DFT results

Task: estimate the the learned potential PET-MAD (on structures that it relaxed and DFT didn't) result for CaBiF7 in C2/c, #15 (ion: Li, by: interstitial).
Answer: MLIP-predicted Em(Li_i) 0.11 eV and ML-potential 3D percolation barrier for interstitial Li migration 1.50 eV